Within DFT (r2SCAN), Ti₄Fe in I4/m (6 GPa) is found to have an atomic volume of 14.7 Å³/atom.